DFT results

DFT-HSE06 predicts that Gd$_2$NF$_3$ [No. 72] has a calculated minimum vertical gap between the valence and conduction bands of 4.13 eV.
DFT-r2SCAN predicts that La3YBi4 [Cmmm] has a lattice parameter a of 9.302 Å, a length of lattice vector b of 13.16 Å, a c of 4.657 Å, a calculated density of 7.818 g/cm^3, a mean distance to the closest neighbouring atom of 3.263 Å and a d$_{min}$(La–first shell) of 3.290 Å.
r2SCAN+rVV10 gives Mg(10$\bar{1}$1) on a MgF$_2$(100) substrate, coincidence cell 2 (remark: this method failed a lab check: work of separation) a work of separation of 0.521 J/m^2.
HSE06+D3(BJ) predicts that TiWS2Se2 [P-3m1] (on the lattice of NbWS2Se2) has a calculated bandgap energy of 0.0 eV.
r2SCAN with HSE06 band edges gives the point defect V$_{\mathrm{O}}$ in ordered Mg$_{0.8}$Zn$_{0.2}$O [No. 12] (site 4i at 0.4 0 0.1) (remark: further charges may be stable) a zero-phonon energy for electron capture at a centre of charge +2 of 2.86 eV, a d$_{FC}$ (electron capture, initial charge state +2) of 1.15 eV, an average phonon energy for electron capture in charge state +2 of 61 meV, a HR factor S, lower limit (e⁻ capture, charge state +2) of 18.9, a classical NMP barrier (e⁻ capture, initial charge state +2) of 0.63 eV and an emission maximum assuming radiative electron capture by a center of charge +2 of 1.70 eV.
DFT-PBEsol gives CoPdSi$_2$ [No. 26] a Θ$_D$ (elastic) of 476.6 K.
MACE-MPA-0 (machine-learned potential) gives SrAlB$_2$O$_6$ [No. 148] an atomic volume of 11 Å³ per atom.
r2SCAN+rVV10 predicts that Ca$_2$GaSbP [No. 11] has an unscreened plasma frequency of 2.11 eV, a v$_F$,rms of 3.37 ×10⁵ m/s, a ρ$_0$ × λ of 40.3 ×10⁻¹⁶ Ω m², a plasma frequency along the direction where it is lowest of 1.49 eV, a largest principal value of ω$_p$ of 2.67 eV and a resistivity–mean free path product along the best axis of 28.5 ×10⁻¹⁶ Ω m².
DFT-r2SCAN predicts that La4Ni2Sn5 [C2/m] has an interband contribution to ε$_2$ at 0.5 eV of 34, an interband contribution to ε$_2$ at 0.75 eV of 26, an interband contribution to ε$_2$ at 1 eV of 25, an interband contribution to ε$_2$ at 1.25 eV of 22, an interband contribution to ε$_2$ at 1.5 eV of 23 and an interband contribution to ε$_2$ at 2 eV of 18.
DFT-r2SCAN predicts that Li$_2$Mg$_2$RhPdZn$_2$ [No. 115] has a real permittivity ε′ at 633 nm of -12 and an Im(ε) at 633 nm of 9.3.
DFT-r2SCAN gives Ta2Pt3S8 [Pbam] an energy above the convex hull of 0.0 meV per atom, an atomization energy per atom of 5.23 eV per atom, a calculated density of 7.44 g/cm^3 and a ΔE$_f$ with SOC of -0.866 eV per atom.
DFT-r2SCAN gives Na$_2$Cr$_2$NpS$_6$ [No. 12] a shear modulus of 27.3 GPa, a Young modulus of 68.1 GPa, a ν of 0.25, a calculated density of 4.15 g/cm^3, a bulk modulus −V(∂P/∂V) of 42.2 GPa and a universal elastic anisotropy index of 1.1.